AsCd4ITe2 (No. 121) was studied in r²SCAN+rVV10, where its field gradient Vzz (Te) equals 0.137 ×10²¹ V/m², its field gradient's asymmetry (Te) equals 0.00, its field gradient Vzz (I) equals -3.49 ×10²¹ V/m², its field gradient's asymmetry (I) equals 0.00, its quadrupole coupling size (I) equals 58.1 MHz and its highest NQR line (I) equals 17.4 MHz.